Ga1 Pd6 Pt3 [P2_1/m, monoclinic]
functional: r2SCAN
N(E_F) including spin-orbit coupling: 1.03 per eV per atom

Y3RhAu2Zn3 [P-62m]
functional: r2SCAN
N(E_F) including spin-orbit coupling: 0.75 per eV per atom

In6 Ir4 La1 [I-42m, tetragonal]
functional: r2SCAN
N(E_F) including spin-orbit coupling: 0.67 per eV per atom

Cu1 Ir1 Sc2 [Fm-3m, cubic]
functional: r2SCAN
N(E_F) including spin-orbit coupling: 0.47 per eV per atom
E_coh (SOC): 5.31 eV/atom